Computed values

With r2SCAN, we obtain for LaRhCN (No. 129) a mean Bader effective charge Q$_{B}$ of La of 1.67 e, a mean Bader effective charge Q$_{B}$ of Rh of -0.03 e, a mean Bader effective charge Q$_{B}$ of C of -0.01 e and a mean Bader effective charge Q$_{B}$ of N of -1.63 e.
With r2SCAN, we obtain for La$_{2}$Rh$_{5}$Sb$_{2}$ (No. 123) a mean Bader effective charge Q$_{B}$ of La of 1.55 e, a mean Bader effective charge Q$_{B}$ of Rh of -0.64 e and a mean Bader effective charge Q$_{B}$ of Sb of 0.04 e.
With r2SCAN, we obtain for Ti$_{2}$V$_{3}$Cr (No. 166) a mean Bader effective charge Q$_{B}$ of Ti of 1.11 e, a mean Bader effective charge Q$_{B}$ of V of -0.35 e and a mean Bader effective charge Q$_{B}$ of Cr of -1.16 e.
With r2SCAN, we obtain for Ru4Al3Si (R-3m) a mean Bader effective charge Q$_{B}$ of Ru of -1.74 e, a mean Bader effective charge Q$_{B}$ of Al of 2.12 e and a mean Bader effective charge Q$_{B}$ of Si of 0.60 e.
With r2SCAN, we obtain for Li$_{2}$CdGe (No. 225) a mean Bader effective charge Q$_{B}$ of Li of 0.85 e, a mean Bader effective charge Q$_{B}$ of Cd of -0.34 e and a mean Bader effective charge Q$_{B}$ of Ge of -1.36 e.
With r2SCAN, we obtain for LuCo$_{3}$ (No. 166) a mean Bader effective charge Q$_{B}$ of Lu of 1.49 e and a mean Bader effective charge Q$_{B}$ of Co of -0.50 e.
Calculations on MgAu2Zn (P4/mmm) with r2SCAN yield a mean Bader effective charge Q$_{B}$ of Mg of 1.63 e, a mean Bader effective charge Q$_{B}$ of Au of -1.10 e and a mean Bader effective charge Q$_{B}$ of Zn of 0.57 e.
With r2SCAN, we obtain for LaZn$_{10}$Al$_{2}$ (No. 69) a mean Bader effective charge Q$_{B}$ of La of 1.35 e, a mean Bader effective charge Q$_{B}$ of Zn of -0.25 e and a mean Bader effective charge Q$_{B}$ of Al of 0.59 e.